Simulation summary

[PBEsol+DMFT] HfTi2VN4 (P4mm), neutral N vacancy (next to 1 Hf, 1 Ti and 4 V), 32-atom cell: largest lasting moment of a d shell in the paramagnet = 0.697 μB, largest instantaneous moment of a d shell = 1.952 μB
[DFT-r2SCAN] Sc3PbTe6 (C2/m), (001) slab: surface energy = 0.18 J/m²
[DFT-r2SCAN] Zr0.59B0.25Ti0.16 glass (remark: a learned potential made the glass): density = 5.94 g/cm³
[DFT-r2SCAN] Mo2SbSe2 (P21/m): volume = 20.3 Å³ per atom